Computed values

hexagonal TiC (space group P-6m2) / DFT (r2SCAN) / unit cell volume: 21.59 Å³ / number of atoms in the cell: 2
cubic AlCo2Mn (space group Fm-3m) / r2SCAN+rVV10 / unit cell volume (Z = 4): 180.0 Å³
alpha-quartz GeO2 (space group P3221) / MACE-MPA-0+D3(BJ) (machine-learned potential) / unit cell volume: 123.9 Å³ / number of formula units Z: 3
tetragonal ZnCuIr2 (space group P4mm) / DFT (r2SCAN) / unit cell volume (Z = 1): 53.73 Å³
tetragonal Ni9CoFe2 (space group P4/mmm) / MEAM (force field) / unit cell volume (12 atoms): 133.8 Å³
RhSn2 (space group I4/mcm) / RPBE / unit cell volume (Z = 4): 248.5 Å³ / volume per atom: 20.71 Å³
Cd4STe2Se (space group Pmm2) / DFT (LDA) / unit cell volume: 233.8 Å³ / number of atoms in the cell: 8 / volume per atom: 29.22 Å³
Pb2GeSn (space group R3m) / DFT (r2SCAN) / unit cell volume (hexagonal axes): 419.8 Å³ / number of atoms in the cell: 12
rhombohedral Ga6InAs7 (space group R3m) / DFT-PBEsol / unit cell volume (hexagonal axes): 985.3 Å³ / number of atoms in the cell: 42
orthorhombic NiNa4O4 (space group Cmcm) / DFT (r2SCAN) / unit cell volume (36 atoms): 491.0 Å³
SiGe (space group Pmma) / LAK / unit cell volume: 88.54 Å³ / number of formula units Z: 2
AgZnCl3 (space group Cmc21) / r2SCAN+D3(BJ) / unit cell volume (20 atoms): 474.9 Å³